Simulation summary

r²SCAN predicts that ordered Zr0.75Ti0.25Al2 (space group #160) has a volume-normalised absorption cross-section of a small spherical particle in water over 400–700 nm of 12 μm²/μm³ and a volume-normalised absorption cross-section of a small spherical particle in water over 700–1350 nm of 3.6 μm²/μm³.

MACE-MPA-0 (machine-learned potential) predicts that Nb8ReWMo2 (space group #12) has a B0 of 231 GPa.

HSE predicts that ThTa2O7 (space group #12) has a theoretical lowest direct bandgap of 4.27 eV and a theoretical band gap with SOC of 4.26 eV.

r²SCAN gives a Co_Fe^× center (site 4 of 5) in Fe5Co3Pt8 (space group #6) (supercell size: 32 atoms) a DOS within ~0.4 eV of EF of 0.539 states/eV per atom, a spin polarisation in the vicinity of the Fermi level of -46.84 %, a total spin magnetic moment of the cell of 49.66 μ_B and a maximum site-projected spin moment of 3.394 μ_B.

r2SCAN+rVV10 gives CsFeNpS3 (space group Cmcm) a μ_Fe of 3.17 μ_B and a μ_Np of -3.39 μ_B.

r2SCAN+rVV10 predicts that Pm-3n Cr3Si(100) on Pnma Sr3GeO(010) has a minimum distance across the interface d_min of 1.81 Å and an interface dipole barrier of 2.22 eV.

HSE gives Co4Ga3Ge (space group #123) a DOS within ~0.2 eV of EF of 0.317 states/eV per atom, a spin polarisation in the vicinity of the Fermi level of -16.57 % and a maximum site-projected spin moment of 1.075 μ_B.

r²SCAN gives Sr2Ni2Zn3 (space group #12) a Ni 3d orbital occupancy per atom of 9.1, a barycentre of the filled part of the Ni 3d band referenced to the Fermi energy of -1.52 eV, a Zn 3d orbital occupancy per atom of 10 and a barycentre of the filled part of the Zn 3d band referenced to the Fermi energy of -7.28 eV.

r2SCAN with HSE06 band edges gives an Ag_i center in β-Si3N4 an unpaired electron count at charge +1 of 0.00, an unpaired electron count at charge 0 of 1 and an unpaired electron count at charge -1 of 0.00.

r2SCAN+rVV10 gives Sr4BiAt5 (space group #12) a mean atoms-in-molecules (AIM) charge on Sr of 1.47 e, a mean atoms-in-molecules (AIM) charge on Bi of -1.96 e and a mean atoms-in-molecules (AIM) charge on At of -0.78 e.

r²SCAN predicts that Ti2TaPt5 (space group #72) has an orbital-resolved DOS at EF for Ti 3d (eV⁻¹ per Ti atom) of 0.73, an orbital-resolved DOS at EF for Ta 5d (eV⁻¹ per Ta atom) of 0.58 and an orbital-resolved DOS at EF for Pt 5d (eV⁻¹ per Pt atom) of 0.19.

r²SCAN predicts that Hf2TaC3 (space group #62) has a stiffness coefficient c44 of 204 GPa, a stiffness coefficient c55 of 240 GPa and a stiffness coefficient c66 of 205 GPa.

r²SCAN predicts that LaSiP3 (space group #14) has an E_above_hull of 5 meV atom⁻¹, a cohesive energy of 4.62 eV/atom and a theoretical density of 3.90 g/cm3.

r²SCAN gives ThRu2SiC (space group Cmcm) a thorium electric field gradient (Vzz) of -10.5 ×10²¹ V/m², a thorium electric field gradient (EFG) asymmetry parameter of 0.25, a magnitude of e²qQ/h at the Th site of 789 MHz, a position of the highest-frequency peak in the thorium NQR spectrum of 234 MHz, a ruthenium electric field gradient (Vzz) of -5.27 ×10²¹ V/m² and a ruthenium electric field gradient (EFG) asymmetry parameter of 0.54.

DD-RSH-CAM predicts that a V_O center in ordered Hf0.5Ti0.5O2 (space group #2) (Wyckoff 2i, at 0.29 0.04 0.38 in direct coordinates) (remark: further charges may be stable) has an emission FWHM at room temperature for hole capture in charge state +1 of 0.77 eV.

r2SCAN shifted to the HSE06 gap gives Mg2GaTaN4 (space group #31) a n∞ of 2.22, a high-frequency relative permittivity of 4.93, a refractive index at a wavelength of 589 nm of 2.29, an optical birefringence (λ → ∞) of 0.071, a birefringence at a wavelength of 589 nm of 0.082 and a Vd of 27.